DFT results

PdBe3 in P63/mmc, #194
functional: GGA-PBE
total spin moment: 0.00 μB/formula unit

Ag2HgSnSeS3 in Cm, #8
functional: r2SCAN+rVV10
magnetic moment: 0.00 μB/formula unit

W2CoPt2Ni in P4mm
functional: r²SCAN
remark: another spin order may be lower
total spin moment: 2.28 μB/formula unit

Mn2BiBr in R3m, #160
functional: rev-vdW-DF2
net moment per formula unit: 0.28 μB

CoPtCu2 in P4mm, #99
functional: GGA-PBE
remark: another spin order may be lower
net magnetic moment: 1.89 μB per formula unit

MgMnO2 in R-3m, #166
functional: r2SCAN+U
net moment: 0.00 μB/formula unit

Na3Fe5O9 in C2/c, #15
functional: r2SCAN+U
magnetic moment: 0.00 μB per formula unit

Ba2Mn2F11 in P32
functional: r2SCAN+U
net magnetic moment: 7.00 μB/formula unit

Sr3TaAs3O in Pnma
functional: r2SCAN+rVV10
magnetic moment: 0.00 μB/formula unit

VF4 in P21/c, #14
functional: MN15
remark: other calculations of this phase find no net moment
net magnetic moment: 1.0 μB/formula unit

Cr2GaN in R3m, #160
functional: GGA-PBEsol
remark: another spin order may be lower
net moment per formula unit: 0.59 μB

LaBN2 in P-1, #2
functional: r²SCAN
net magnetic moment per f.u.: 0.00 μB

K2Ag2Au in Immm, #71
functional: r²SCAN
total spin moment: 0.00 μB per formula unit

Li3V2F8 in P21/c, #14
functional: r2SCAN+U
magnetic moment: 5.00 μB per formula unit

FePdB in Ima2, #46
functional: GGA-PBEsol
remark: another spin order may be lower
net magnetic moment per f.u.: 2.37 μB

Ba2Zn3Al in P-6m2
functional: r²SCAN
remark: the magnetic order is undecided
total magnetic moment per formula unit: 0.13 μB